{"formula": "CHAgO2", "sg": "Pccn", "xc": "r²SCAN+rVV10", "principal EFG component Vzz at the Ag site [×10²¹ V/m²]": 13.6, "Ag-site field-gradient asymmetry parameter": 0.27, "principal EFG component Vzz at the H site [×10²¹ V/m²]": 2.51, "H-site field-gradient asymmetry parameter": 0.04, "magnitude of the H quadrupole coupling constant [MHz]": 0.174, "highest zero-field quadrupole resonance frequency of the H nuclei [MHz]": 0.132}
{"formula": "SrBr2(001) [P4/n]/GaAs(110) [F-43m] interface", "xc": "r²SCAN+rVV10 with HSE06 band edges", "valence-band edge of SrBr2 above that of GaAs [eV]": -2.10, "conduction-band edge of SrBr2 above that of GaAs [eV]": 2.10}
{"formula": "RuMnAs2", "sg": "Pmn21", "xc": "r²SCAN", "C11 [GPa]": 177, "C12 [GPa]": 109, "C13 [GPa]": 63.3, "C22 [GPa]": 199, "C23 [GPa]": 97.8, "C33 [GPa]": 171}
{"formula": "CdCu2GeTeS3", "sg": "Cm", "xc": "r²SCAN", "VBM shift per unit temperature at room temperature excluding lattice expansion [meV/K]": 0.01, "fixed-lattice zero-point renormalisation of the valence band edge [meV]": 14, "VBM renormalization at room temperature without thermal expansion [meV]": 13}
{"formula": "AuSc6S4", "sg": "Cmcm", "xc": "r²SCAN", "width of the hyperbolic region [eV]": 0.00, "average imaginary part of the interband relative permittivity (800–2500 nm)": 30}
{"formula": "La2Ni3Al5", "sg": "Ibam", "xc": "r²SCAN", "5d-projected electron count per La site in the occupied bands": 2.4, "band center ε_5d − EF of occupied La states [eV]": -2.32, "4f-projected electron count per La site in the occupied bands": 0.2, "band center ε_4f − EF of occupied La states [eV]": -1.58, "3d-projected electron count per Ni site in the occupied bands": 8.9, "band center ε_3d − EF of occupied Ni states [eV]": -1.93}
{"formula": "CsSn4Bi3", "sg": "P4/mmm", "xc": "PET-MAD-S 1.6 (machine-learned potential)", "remark": "doubtful: it relaxed to a cell whose proportions differ from the given one's by over 8%", "C11 [GPa]": 51.59, "C12 [GPa]": 23.88, "C13 [GPa]": 14.57, "C33 [GPa]": 16.74, "C44 [GPa]": 1.50}
{"formula": "RuGaSr4O8", "sg": "Cmmm", "xc": "r²SCAN", "one-dimensional r.m.s. amplitude of vibration of strontium atoms at 0 K [angstrom]": 0.039, "one-dimensional r.m.s. amplitude of vibration of gallium atoms at 0 K [angstrom]": 0.035, "one-dimensional r.m.s. amplitude of vibration of ruthenium atoms at 0 K [angstrom]": 0.029, "one-dimensional r.m.s. amplitude of vibration of oxygen atoms at 0 K [angstrom]": 0.060}
{"formula": "Cu5Zn6", "sg": "Immm", "case": "neutral Zn vacancy (11-fold site), 33-atom cell, Cu-rich", "xc": "r²SCAN", "remark": "doubtful", "defect formation energy [eV]": 1.33}
{"formula": "C15H14AuCl2NS2", "sg": "C2/c", "xc": "r²SCAN+rVV10", "principal EFG component Vzz at the N site [×10²¹ V/m²]": -6.23, "N-site field-gradient asymmetry parameter": 0.05, "magnitude of the N quadrupole coupling constant [MHz]": 3.08, "highest zero-field quadrupole resonance frequency of the N nuclei [MHz]": 2.35, "principal EFG component Vzz at the S site [×10²¹ V/m²]": -19.3, "S-site field-gradient asymmetry parameter": 0.50}
{"formula": "(110)-oriented antimony thiophosphate surface", "sg": "C2221", "case": "film thickness 10.9 Å", "xc": "r²SCAN", "remark": "doubtful: the cells may differ in a second way, such as a distortion that only some of them made, so their differences needn't come from the stated change", "surface EA [eV]": 4.07}
{"formula": "Pt2AcLiGe2", "sg": "P-3m1", "xc": "r²SCAN", "Ac 6d PDOS at EF (states/eV/Ac atom)": 0.75, "Ac 5f PDOS at EF (states/eV/Ac atom)": 0.11, "Pt 5d PDOS at EF (states/eV/Pt atom)": 0.35, "Ge 4s PDOS at EF (states/eV/Ge atom)": 0.035, "Ge 4p PDOS at EF (states/eV/Ge atom)": 0.68}
{"formula": "C6H6OS4", "sg": "Cc", "xc": "r²SCAN+rVV10", "B0 [GPa]": 12}
{"formula": "Al6ZnAg", "sg": "Amm2", "xc": "r²SCAN", "density of electronic states at εF [per eV per atom]": 0.36}
{"formula": "Pd2SrSi2", "sg": "P4/nmm", "xc": "r²SCAN+D3(BJ)-ATM", "atomic volume [A^3/atom]": 18.3}
{"formula": "In3Au2La2", "sg": "C2/m", "xc": "r²SCAN", "reflectance (λ = 450 nm) [%]": 51, "reflectance (λ = 550 nm) [%]": 58, "reflectance (λ = 633 nm) [%]": 59, "reflectance (λ = 650 nm) [%]": 60}